Computed values

At the CHGNet 0.3.0 (machine-learned potential) level, A15 SnV3 [Pm-3n] shows a volume of the unit cell of 122.8 Å³ and a number of atoms in the cell of 8.

According to r2SCAN, Ga4GeS2Sn [I-4] has a volume of the unit cell of 377.1 Å³ and a number of atoms in the cell of 16.